Formula  Symmetry  Method  Magnetic hardness parameter  Bound on the energy product [kJ/m³]  Spin magnetisation [T]
Ni1 Pd3  Pnnm  r2SCAN + SOC  1.48  33  0.41